First-principles data

We ran vdW-DF-C09 on Al2In2BP5 (space group Cm) and found that its volume of the unit cell (20 atoms) is 409.7 Å³.

We ran r2SCAN+rVV10 on Sc5Te4 (space group I4/m) and found that its volume of the unit cell (Z = 2) is 480.4 Å³.

We ran PET-OMat-S (machine-learned potential) on tetragonal AuTa (space group #123) and found that its volume of the unit cell (Z = 1) is 35.15 Å³.

When tetragonal Cd4SbAsBr2 (space group #82) is calculated with r2SCAN meta-GGA, the volume of the unit cell is 530.3 Å³, the number of formula units Z is 2 and the volume per atom is 33.15 Å³.

We ran r2SCAN meta-GGA on tetragonal ZnCuRu2 (space group #99) and found that its volume of the unit cell is 52.16 Å³ and its number of formula units Z is 1.

When HfZr3O8 (space group P422) is calculated with DFT (PBEsol), the volume of the unit cell is 131.5 Å³ and the number of formula units Z is 1.

When GaAlN2 (space group P3m1) is calculated with RPBE, the volume of the unit cell is 45.54 Å³, the number of formula units Z is 1 and the volume per atom is 11.39 Å³.

When tetragonal bismuth oxytelluride (space group #139) is calculated with DFT (PBEsol), the volume of the unit cell is 198.8 Å³, the number of formula units Z is 2 and the volume per atom is 19.88 Å³.

We ran r2SCAN meta-GGA on orthorhombic Co4La3Si2B2Br (space group #38) and found that its volume of the unit cell is 425.8 Å³ and its number of formula units Z is 2.

We ran PET-OMat-S+D3(BJ) (machine-learned potential) on triclinic Bi4Sb2Se4S2Te3 (space group #2) and found that its volume of the unit cell (15 atoms) is 431.8 Å³.

When monoclinic In2B2N3As (space group #8) is calculated with DFT (PBE), the volume of the unit cell (16 atoms) is 207.6 Å³.

When cubic Pt4Co3Fe9 (space group #221) is calculated with r2SCAN meta-GGA, the volume of the unit cell (16 atoms) is 207.5 Å³.

We ran DFT (PBEsol) on monoclinic In2S2Se (space group #15) and found that its volume of the unit cell is 461.6 Å³ and its number of atoms in the cell is 20.

We ran MS2 on YTa3O9 (space group P21/m) and found that its volume of the unit cell (26 atoms) is 302.4 Å³.

We ran r2SCAN+U on triclinic TiNi2SiO6 (space group #2) and found that its volume of the unit cell is 200.0 Å³ and its number of atoms in the cell is 20.

When tetragonal V2SnO6 (space group #136) is calculated with r2SCAN+rVV10, the volume of the unit cell is 188.3 Å³ and the number of atoms in the cell is 18.